Calculated properties

YZr2O5Cl [P2_1/c]
functional: r²SCAN+rVV10
volume of the unit cell: 487.1 Å³
number of formula units Z: 4

Ta5Pd [P-1]
functional: r²SCAN
volume of the unit cell (Z = 1): 104.9 Å³

Si3GeO8 [P-4m2]
functional: GGA-PBEsol
volume of the unit cell (12 atoms): 215.9 Å³
volume per atom: 17.99 Å³

Ta2VB6 [R-3m]
functional: PET-OMAD-S (machine-learned potential)
volume of the unit cell (hexagonal axes, Z = 3): 233.2 Å³
volume per atom: 8.637 Å³

Hf4CN3 [P4/mmm]
functional: GGA-PBEsol
volume of the unit cell: 92.96 Å³
number of atoms in the cell: 8

TbThN2F [P3m1]
functional: r²SCAN
volume of the unit cell: 76.60 Å³
number of atoms in the cell: 5

SrAlSnH [P3m1]
functional: SCAN
volume of the unit cell (Z = 1): 89.49 Å³

LaLuAl2O6 [Imm2]
functional: GGA-PBE
volume of the unit cell (20 atoms): 214.9 Å³
volume per atom: 10.75 Å³

CrRuSbO7 [P21]
functional: r²SCAN+U+rVV10
volume of the unit cell (40 atoms): 432.4 Å³

TlYS2 [R-3m]
functional: PET-OMAD-S (machine-learned potential)
volume of the unit cell (hexagonal axes): 300.4 Å³
number of atoms in the cell: 12

BaCo2GeP [I4mm]
functional: MACE-MPA-0 (machine-learned potential)
volume of the unit cell (Z = 2): 194.1 Å³

LiZn2GaMg [I-4m2]
functional: r²SCAN
volume of the unit cell: 188.5 Å³
number of formula units Z: 2

YInN2 [I4_1/amd]
functional: GGA-PBE
volume of the unit cell: 223.3 Å³
number of formula units Z: 4

CaCu2V2O8 [P2_1/c]
functional: r²SCAN+U
volume of the unit cell (52 atoms): 677.6 Å³

LiNiOS [P3m1]
functional: r²SCAN+rVV10
volume of the unit cell (Z = 1): 44.49 Å³

CuBiO2 [P6_3/mmc]
functional: r²SCAN
volume of the unit cell (8 atoms): 138.2 Å³
volume per atom: 17.27 Å³

TiPdGe [P-6m2]
functional: GGA-PBEsol
volume of the unit cell (Z = 1): 45.17 Å³

BiInS2 [P2_1/m]
functional: HSE
volume of the unit cell (Z = 2): 211.9 Å³

rocksalt SrSe [Fm-3m]
functional: GGA-PBE
volume of the unit cell: 250.2 Å³
number of atoms in the cell: 8

Ni12Al3Sn [P4/mmm]
functional: r²SCAN
volume of the unit cell: 181.9 Å³
number of atoms in the cell: 16

HgPbO3 [R-3]
functional: r²SCAN
volume of the unit cell (hexagonal axes): 435.4 Å³
number of formula units Z: 6

K3PtH6 [P-3m1]
functional: r²SCAN
volume of the unit cell (Z = 1): 209.7 Å³

Cs2Ba2AsSb [P4mm]
functional: LDA
volume of the unit cell (6 atoms): 267.4 Å³

BiNbO4 [C2/c]
functional: r²SCAN+rVV10
volume of the unit cell (24 atoms): 312.5 Å³

W3Al2MoN6 [Cm]
functional: PET-OMat-S (machine-learned potential)
volume of the unit cell: 236.8 Å³
number of formula units Z: 2

Ca4GeTe5 [I4]
functional: GGA-PBEsol
volume of the unit cell (Z = 2): 607.0 Å³

ZrTi2NbB8 [Cmmm]
functional: r²SCAN
volume of the unit cell (Z = 2): 219.8 Å³

MoPd3Si5 [P3m1]
functional: PET-OMat-S (machine-learned potential)
volume of the unit cell: 147.3 Å³
number of formula units Z: 1

SiO2 [I4_1/amd]
functional: GGA-PBE
volume of the unit cell (Z = 4): 106.0 Å³
volume per atom: 8.837 Å³

Co3Si8 [Pm-3m]
functional: r²SCAN
volume of the unit cell: 145.4 Å³
number of atoms in the cell: 11
volume per atom: 13.22 Å³

Na3VSe4 [I-43m]
functional: r²SCAN
volume of the unit cell: 394.8 Å³
number of atoms in the cell: 16

Ga4AlP4As [I-4m2]
functional: GFN1-xTB (tight binding)
volume of the unit cell: 449.9 Å³
number of formula units Z: 2